{"formula": "Cd₃AsCl₃", "sg": "Pnma", "xc": "r2SCAN+rVV10 shifted to the HSE06 gap", "calculated blueshift of the absorption onset from the bandgap [eV]": 0.24, "energy at which direct absorption first reaches 10 per micrometre [eV]": 3.62, "direct absorption coefficient at 589 nm [per μm]": 0.00, "ideal solar cell efficiency η (thickness L = 0.5 μm, direct absorption) [%]": 7.8}
{"formula": "ZnRh₂O₅", "sg": "P6₃/mmc", "xc": "r2SCAN meta-GGA", "remark": "the magnetic order is undecided", "net spin moment [μB/atom]": 0.1}
{"formula": "4H-carborundum", "case": "As_Si-P_Si complex", "xc": "r2SCAN meta-GGA", "charge-state transition level (2+/0) referenced to the VBM [eV]": 2.36}
{"formula": "C₁₀H₂F₄O₂Te", "sg": "P-1", "xc": "OFR2", "remark": "doubtful", "hole effective mass (harmonic mean over directions) [m_e]": 5.947}